Sc2CoNi [P4/mmm] by DFT (r2SCAN) → shear modulus 59.8 GPa, Young's modulus 152 GPa, Poisson ratio 0.27, density 5.53 g/cm³, hydrostatic bulk modulus 109 GPa, universal anisotropy index 0.02
V5NiRh6 [Immm] by DFT (r2SCAN) → shear modulus 108 GPa, Young's modulus 282 GPa, Poisson ratio 0.30, density 9.75 g/cm³, hydrostatic bulk modulus 240 GPa, universal anisotropy index 0.90
ordered AgGaTe1.5Se0.5 [C2] by r2SCAN+rVV10 → shear modulus 17 GPa, Young's modulus 46 GPa
Ta4Al5 [I4/mmm] by DFT (r2SCAN) → shear modulus 89 GPa, Young's modulus 224 GPa
Ca2YZn3 [Cmmm] by DFT (r2SCAN) → shear modulus 30.2 GPa, Young's modulus 73.8 GPa, Poisson ratio 0.22, density 4.27 g/cm³, hydrostatic bulk modulus 44.5 GPa, universal anisotropy index 0.47
Y2PtGe2 [C2/m] by DFT (r2SCAN) → shear modulus 55.0 GPa, Young's modulus 140 GPa, Poisson ratio 0.27, density 8.24 g/cm³, hydrostatic bulk modulus 101 GPa, universal anisotropy index 0.21
Y5ZnS4 [I4/m] by DFT (r2SCAN) → shear modulus 52.9 GPa, Young's modulus 131 GPa, Poisson ratio 0.24, density 4.83 g/cm³, hydrostatic bulk modulus 84.5 GPa, universal anisotropy index 0.87
Bi2GeSe4 [R-3m] by r2SCAN+D4 → shear modulus 18 GPa, Young's modulus 45 GPa